First-principles data

formula	space group	theory	remark	magnetic moment per formula unit [μB]
FeIrAs4	P2/m	r²SCAN	the magnetic order is undecided	0.00
orthorhombic ZrWRe2N6	Cmcm	r²SCAN	-	0.00
trigonal GdYPd6In	P3m1	HSE06	another spin order may be lower	7.19
trigonal Sr2Bi2Se5	P-3m1	r2SCAN+rVV10	-	0.00
orthorhombic Fe5Pb	Cmmm	MVS	another spin order may be lower	13.49
hexagonal Sc6MgTe2	P-62m	r²SCAN	-	1.5
orthorhombic Ti3O4F	Immm	r²SCAN	the magnetic order is undecided	0.9
orthorhombic LiScGe2O6	Pmn2_1	r²SCAN	-	0.00
AgZr3Te6	R-3	r2SCAN+rVV10	-	0.00
monoclinic MnNiTe4	P2/m	r2SCAN+rVV10	-	3.39
orthorhombic MoO3·H2O	Cmc2_1	r2SCAN+D4	-	0.00
tetragonal Mg3Ru	P4/mmm	r²SCAN	-	0.00
orthorhombic yttrium orthoaluminate	-	r²SCAN	-	0.00
Heusler TiCo2Sn	-	rSCAN	-	2.00
Zn2CoSe3·8H2O	P21	r2SCAN+rVV10	the magnetic order is undecided	0.00
VP2S6	R3	PBEsol+SOC	another spin order may be lower	1.00
tetragonal PuScSn6	P4/mmm	r²SCAN	-	0.00
orthorhombic U2TlSe6	Immm	OFR2	doubtful: the k-mesh, or the interpolation on it, may be too coarse; other calculations of this phase find no net moment	3.50
cubic Co3Fe	Pm-3m	RPBE	-	7.60
tetragonal CuHg2GaS4	I-4	r2SCAN+rVV10	-	0.00
monoclinic In3AsSe3	Cm	r2SCAN+rVV10	-	0.00
Mg5SeS4	I4/m	r2SCAN+rVV10	-	0.00
monoclinic Hf2TiCrN4	P2/m	PBEsol	-	0.00
hexagonal Ac4MgAlSi6	P6_3/mmc	r²SCAN	-	0.00
tetragonal SrZnBi2	I4/mmm	r2SCAN+rVV10	-	0.00
LiYTe5	Cmcm	r²SCAN	-	0.00
cubic FeAg3	Pm-3m	PBEsol	not the ground state	3.02
Heusler VMn2Al	Fm-3m	PW91	doubtful	1.98
rhombohedral MoB3 (molybdenum triboride)	R-3m	r²SCAN	-	0.00
Sc4TiVPd6	C2/m	AM05	another spin order may be lower	3.12
tetragonal MnZnGa	P4/nmm	HSE06	other calculations of this phase find no net moment	4.01
cubic YCo3C	Pm-3m	r²SCAN	-	3.64